Within r²SCAN+U+rVV10, molysite (Cl3Fe) is found to have a single-axis rms displacement u_rms (Fe, 0 K) of 0.049 Å and a single-axis rms displacement u_rms (Cl, 0 K) of 0.058 Å.

Zr2V3Ru (space group P63/mmc) was studied in r2SCAN, where its single-axis rms displacement u_rms (Zr, 0 K) equals 0.035 Å, its single-axis rms displacement u_rms (V, 0 K) equals 0.042 Å and its single-axis rms displacement u_rms (Ru, 0 K) equals 0.033 Å.

Within r2SCAN, tetragonal Co2ScSi2 (space group I4/mmm) is found to have a single-axis rms displacement u_rms (Sc, 0 K) of 0.046 Å, a single-axis rms displacement u_rms (Co, 0 K) of 0.037 Å and a single-axis rms displacement u_rms (Si, 0 K) of 0.044 Å.

Within r2SCAN, BaCaTi2O6 (space group Amm2) is found to have a single-axis rms displacement u_rms (Ba, 0 K) of 0.034 Å, a single-axis rms displacement u_rms (Ca, 0 K) of 0.051 Å, a single-axis rms displacement u_rms (Ti, 0 K) of 0.038 Å and a single-axis rms displacement u_rms (O, 0 K) of 0.059 Å.

garnet-type Ca3Ga2Ge3O12 was studied in r2SCAN, where its single-axis rms displacement u_rms (Ca, 0 K) equals 0.046 Å, its single-axis rms displacement u_rms (Ga, 0 K) equals 0.036 Å, its single-axis rms displacement u_rms (Ge, 0 K) equals 0.033 Å and its single-axis rms displacement u_rms (O, 0 K) equals 0.053 Å.

Within r²SCAN+U, tetragonal FMnO (space group P41212) is found to have a single-axis rms displacement u_rms (Mn, 0 K) of 0.037 Å, a single-axis rms displacement u_rms (O, 0 K) of 0.056 Å and a single-axis rms displacement u_rms (F, 0 K) of 0.061 Å.

Within r²SCAN+rVV10, tetragonal Ba2GeS10Sb4 (space group P42/mbc) is found to have a single-axis rms displacement u_rms (Ba, 0 K) of 0.044 Å, a single-axis rms displacement u_rms (Ge, 0 K) of 0.043 Å, a single-axis rms displacement u_rms (Sb, 0 K) of 0.043 Å and a single-axis rms displacement u_rms (S, 0 K) of 0.057 Å.

orthorhombic Na2O4SiZn (space group Pna21) was studied in r2SCAN, where its single-axis rms displacement u_rms (Na, 0 K) equals 0.067 Å, its single-axis rms displacement u_rms (Zn, 0 K) equals 0.043 Å, its single-axis rms displacement u_rms (Si, 0 K) equals 0.043 Å and its single-axis rms displacement u_rms (O, 0 K) equals 0.061 Å.

orthorhombic CH4CsN3 (space group Pnma) was studied in r²SCAN+rVV10, where its single-axis rms displacement u_rms (Cs, 0 K) equals 0.048 Å, its single-axis rms displacement u_rms (C, 0 K) equals 0.062 Å, its single-axis rms displacement u_rms (N, 0 K) equals 0.082 Å and its single-axis rms displacement u_rms (H, 0 K) equals 0.135 Å.

Within r2SCAN, orthorhombic BaLu2O4 (space group Pnma) is found to have a single-axis rms displacement u_rms (Ba, 0 K) of 0.034 Å, a single-axis rms displacement u_rms (Lu, 0 K) of 0.029 Å and a single-axis rms displacement u_rms (O, 0 K) of 0.056 Å.

olivine-type Br4Li2Zn was studied in r2SCAN, where its single-axis rms displacement u_rms (Li, 0 K) equals 0.117 Å, its single-axis rms displacement u_rms (Zn, 0 K) equals 0.053 Å and its single-axis rms displacement u_rms (Br, 0 K) equals 0.053 Å.

Within r2SCAN, orthorhombic CaMg2Rh (space group Pnma) is found to have a single-axis rms displacement u_rms (Ca, 0 K) of 0.055 Å, a single-axis rms displacement u_rms (Mg, 0 K) of 0.060 Å and a single-axis rms displacement u_rms (Rh, 0 K) of 0.043 Å.

Within r2SCAN, tetragonal Ba2Nb5O9 (space group P4/mmm) is found to have a single-axis rms displacement u_rms (Ba, 0 K) of 0.036 Å, a single-axis rms displacement u_rms (Nb, 0 K) of 0.031 Å and a single-axis rms displacement u_rms (O, 0 K) of 0.055 Å.

Within r²SCAN+U, PbFeGe3O7(OH)2·H2O (space group P21/m) is found to have a single-axis rms displacement u_rms (Pb, 0 K) of 0.037 Å, a single-axis rms displacement u_rms (Fe, 0 K) of 0.043 Å, a single-axis rms displacement u_rms (Ge, 0 K) of 0.035 Å, a single-axis rms displacement u_rms (O, 0 K) of 0.060 Å and a single-axis rms displacement u_rms (H, 0 K) of 0.137 Å.

Within r2SCAN, double perovskite IrNaNd2O6 is found to have a single-axis rms displacement u_rms (Na, 0 K) of 0.055 Å, a single-axis rms displacement u_rms (Nd, 0 K) of 0.034 Å, a single-axis rms displacement u_rms (Ir, 0 K) of 0.026 Å and a single-axis rms displacement u_rms (O, 0 K) of 0.057 Å.

orthorhombic Mn3Rb2Se4 (space group Ibam) was studied in r²SCAN+rVV10, where its single-axis rms displacement u_rms (Rb, 0 K) equals 0.055 Å, its single-axis rms displacement u_rms (Mn, 0 K) equals 0.049 Å and its single-axis rms displacement u_rms (Se, 0 K) equals 0.047 Å.

tetragonal O4SnZr (space group I-4m2) was studied in r2SCAN, where its single-axis rms displacement u_rms (Zr, 0 K) equals 0.032 Å, its single-axis rms displacement u_rms (Sn, 0 K) equals 0.030 Å and its single-axis rms displacement u_rms (O, 0 K) equals 0.057 Å.

L21 AlNi2Ta was studied in r2SCAN, where its single-axis rms displacement u_rms (Ni, 0 K) equals 0.050 Å, its single-axis rms displacement u_rms (Ta, 0 K) equals 0.029 Å and its single-axis rms displacement u_rms (Al, 0 K) equals 0.048 Å.

Within r2SCAN, melilite-type Be2Gd2GeO7 is found to have a single-axis rms displacement u_rms (Gd, 0 K) of 0.031 Å, a single-axis rms displacement u_rms (Be, 0 K) of 0.057 Å, a single-axis rms displacement u_rms (Ge, 0 K) of 0.033 Å and a single-axis rms displacement u_rms (O, 0 K) of 0.054 Å.

orthorhombic MgSnSr (space group Pnma) was studied in r2SCAN, where its single-axis rms displacement u_rms (Sr, 0 K) equals 0.046 Å, its single-axis rms displacement u_rms (Mg, 0 K) equals 0.063 Å and its single-axis rms displacement u_rms (Sn, 0 K) equals 0.040 Å.